crystal; symmetry; case; method; remark; result
AsS2; P21; (10-1) surface, ending in S over S and As2S2, from the bulk band edges; DFT-HSE06; -; surface EA 4.0 eV
SrMg₂AuSi; I4mm, no. 107; -; DFT-r2SCAN; -; "ε″ (interband, 3 eV) 11; ε″ (interband, 5 eV) 4.8"
B2 MnPd; Pm-3m; Co substituting for Pd, 1 in 16; DFT-r2SCAN; doubtful; substitution energy E_sub 1.3 eV
MgGa₂Al₂; I4/mmm, no. 139; -; DFT-r2SCAN; -; "intensity reflection coefficient at 450 nm 75 %; intensity reflection coefficient at 550 nm 70 %; intensity reflection coefficient at 633 nm 56 %; intensity reflection coefficient at 650 nm 52 %"
Li5Be2Si2; P-3m1; -; DFT-r2SCAN; -; bulk modulus 54 GPa
double perovskite Y₂CoRuO₆; -; -; r2SCAN+U; -; atomic volume 11 Å³ per atom
InSAt; P2₁/c, no. 14; -; r2SCAN+rVV10; -; occupied At 6p band center relative to the valence band maximum -1.26 eV
CsInSiO₄; Imm2, no. 44; -; DFT-r2SCAN; -; calculated energy gap 3.3 eV
1L-SnO/Pd (111); -; -; r2SCAN+rVV10; the sheet didn't stay whole; "W_ad (unrelaxed) 2.43 J m-2; height of the monolayer above the substrate surface 2.17 Å; WF of the contact 5.32 eV; ΔE_vac on adding the sheet -1.21 eV"
alpha-quartz SiO₂; P3₂21, no. 154; C at the O position paired with a F interstitial; DFT-HSE06; "C_O–F_i(-3) can rearrange into a lower defect; C_O–F_i(-3) may not be converged; C_O–F_i can rearrange into a lower defect; shallow levels aren't counted"; lowest stable q -3 e
Zr5Si3 on ZnS(110); -; -; DFT-r2SCAN; -; interfacial energy γ -0.386 J m-2
amorphous SrTiO3; -; Ta on Ti's site; DFT-HSE06; "this method missed its lab check; a learned potential made the glass; only 2 of 6 sites gave a value"; standard deviation over sites of the vertical charge transition level above the VBM, charge -1 to 0 0.23 eV